Task: estimate the r²SCAN+SOC result for Cd2SnSiP4 [I-42m].
Answer: unit cell volume 371.7 Å³ and number of atoms in the cell 16

Q: What does BEEF-vdW give for BeAg2GeTe4 [Fmm2]?
A: The unit cell volume is 969.7 Å³ and the number of atoms in the cell is 32.

Task: estimate the MACE-MPA-0+D3(BJ) (machine-learned potential) result for CdZnSiO4 [I212121].
Answer: unit cell volume 357.5 Å³ and number of formula units Z 4

Task: estimate the DFT-LDA result for MgZrIr2 [Fm-3m].
Answer: cell volume V 250.6 Å³ and number of formula units Z 4

Task: estimate the DFT (PBE) result for In2AlGaO6 [Cm].
Answer: unit cell volume 250.4 Å³ and number of formula units Z 2

Q: What does DFT (PBEsol) give for ordered Zr0.5Ti0.5O2 [Pmmm]?
A: The volume of the conventional unit cell (12 atoms) is 139.2 Å³ and the volume per atom is 11.60 Å³.

Task: estimate the rigid-ion Morse (force field) result for dinickel orthosilicate (Ni2SiO4) [Fd-3m].
Answer: unit cell volume 530.1 Å³, number of formula units Z 8 and volume per atom 9.465 Å³

Task: estimate the DFT (PBE) result for ordered Hf0.5Zr0.5O2 [I4_1/a].
Answer: cell volume 273.3 Å³ and number of atoms in the cell 24

Q: What does DFT-LDA give for chalcopyrite Ga2PAs?
A: The cell volume V is 331.3 Å³ and the number of formula units Z is 4.

Q: What does rVV10+SOC give for Mg3Hg2ZnS6 [P3m1]?
A: The volume of the conventional unit cell is 285.1 Å³, the number of formula units Z is 1 and the volume per atom is 23.76 Å³.

Task: estimate the DFT (PBE) result for M-type LuTaO4 [C2/c].
Answer: unit cell volume 293.6 Å³ and number of formula units Z 4

Q: What does rVV10 give for Te2SeO7 [Pmn2_1]?
A: The volume of the conventional unit cell (Z = 2) is 312.4 Å³ and the volume per atom is 15.62 Å³.

Q: What does PET-OMATPES (a learned potential that was trained on r²SCAN), at its own relaxed structure and not DFT's give for NaCl-type argentous fluoride?
A: The unit cell volume (Z = 4) is 118.2 Å³.

Q: What does r2SCAN meta-GGA give for Ba3Al2P4 [C2/c]?
A: The cell volume V is 1007 Å³, the number of formula units Z is 4 and the volume per atom is 27.97 Å³.

Task: estimate the r2SCAN meta-GGA result for Sr5V3O12Cl [P63/m].
Answer: unit cell volume (42 atoms) 660.2 Å³

Q: What does MACE-MPA-0 (machine-learned potential) give for CeCuHf2N4 [Cmcm]?
A: The conventional cell volume (Z = 4) is 391.4 Å³ and the volume per atom is 12.23 Å³.

Q: What does DFT (PBEsol) give for Y4CoCuPd [P2/m]?
A: The unit cell volume is 306.0 Å³ and the number of atoms in the cell is 14.

Q: What does r2SCAN meta-GGA give for Gd3Y13O23 [P1]?
A: The unit cell volume (39 atoms) is 604.5 Å³.

Task: estimate the r2SCAN meta-GGA result for titanium(IV) oxide (TiO2) [C2/m].
Answer: conventional cell volume 1235 Å³ and number of formula units Z 32

Task: estimate the DFT (PBEsol) result for ordered HgS0.25Te0.75 [R3m].
Answer: cell volume (hexagonal axes, 24 atoms) 771.0 Å³ and volume per atom 32.12 Å³

Task: estimate the HSE06+D3 result for SnW2O8 [P-3m1].
Answer: cell volume V (Z = 1) 179.2 Å³

Task: estimate the HSE06+D3 result for ordered Hg0.8Zn0.2Te [R3m].
Answer: conventional cell volume (hexagonal axes, 30 atoms) 967.5 Å³

Task: estimate the r2SCAN meta-GGA result for KPrPdO3 [C2/m].
Answer: unit-cell volume (Z = 4) 379.7 Å³

Q: What does r2SCAN meta-GGA give for Mo4MnFe3Si4 [Pm]?
A: The unit-cell volume (12 atoms) is 157.7 Å³.